formula  space group  theory  remark  result
Be<sub>4</sub>HgMg<sub>3</sub>F<sub>16</sub>  P-4  DFT-r2SCAN  -  magnetic moment 0.00 μB per formula unit
CoCaPN  P4/nmm  DFT-r2SCAN  -  total magnetic moment 0.00 μB per formula unit
Lu6Co2Ga  Immm  DFT-r2SCAN  the magnetic order is undecided  total magnetic moment 0.00 μB per formula unit
V<sub>2</sub>OCl<sub>2</sub>  Fddd  r²SCAN+U  -  net moment 0.00 μB/formula unit